Computed values

At the MS-B86bl level, ScYSe2 in R-3m, rhombohedral shows a volume of the conventional unit cell (hexagonal axes, 12 atoms) of 268.1 Å³.
According to r2SCAN, Zn3SiS in P3m1, trigonal has a volume of the conventional unit cell (Z = 1) of 94.10 Å³.
According to rigid-ion Morse (force field), LiNbO3-type zinc metatitanate in R3c, rhombohedral has a volume of the conventional unit cell (hexagonal axes) of 303.4 Å³ and a number of formula units Z of 6.
According to r2SCAN, GaCo3Zr3 in Cmcm, orthorhombic has a volume of the conventional unit cell of 443.8 Å³ and a number of formula units Z of 4.
At the r2SCAN level, Ga3Fe4Ti in Pmmm, orthorhombic shows a volume of the conventional unit cell of 106.6 Å³ and a number of formula units Z of 1.
According to r2SCAN, Sn4Pd15Ta in P4/mmm, tetragonal has a volume of the conventional unit cell of 317.2 Å³ and a number of formula units Z of 1.
At the PBEsol level, TaMoC2 in P-6m2 shows a volume of the conventional unit cell (4 atoms) of 49.27 Å³.
At the r2SCAN+D3(BJ) level, InAlSe2 in Cm, monoclinic shows a volume of the conventional unit cell of 432.1 Å³ and a number of formula units Z of 4.
At the r2SCAN+rVV10 level, Bi4Zn3NiSc in R3m, rhombohedral shows a volume of the conventional unit cell (hexagonal axes, Z = 3) of 714.1 Å³.
At the r2SCAN level, MgLaSr2 in P4mm, tetragonal shows a volume of the conventional unit cell of 172.8 Å³, a number of formula units Z of 1 and a volume per atom of 43.19 Å³.
At the PBEsol level, Al3CoCu2 in P4/mmm, tetragonal shows a volume of the conventional unit cell (Z = 1) of 74.40 Å³ and a volume per atom of 12.40 Å³.
At the r2SCAN level, In5BP6 in C2/m, monoclinic shows a volume of the conventional unit cell (Z = 2) of 481.4 Å³.